First-principles data

With r²SCAN+rVV10, we obtain for PrTbYb2S6 (P21/m) a N(EF) of 0.49 per eV per atom, a bare linear specific-heat coefficient γb of 11.5 mJ/(mol K²), a crystallographic density Dx of 6.02 g/cc and a net moment μ_net not counting the 4f electrons of Pr and Tb of 0.00 μB per formula unit.